First-principles data

compound; space group; theory; unit cell volume (16 atoms) [Å³]
SnIn₂ZnP₄; I4̄2m; r²SCAN; 386.7